Simulation summary

Calculations on Ca3MgFe2(CO3)6 (space group P-1) with Boltzmann equation in r2SCAN+U yield a r2SCAN+U average phonon linewidth-to-frequency ratio at 300 K of 2.3 %. Calculations on MgCr2O4 (space group Fd-3m) with Boltzmann equation in r2SCAN+U yield a r2SCAN+U average phonon linewidth-to-frequency ratio at 300 K of 0.4 %.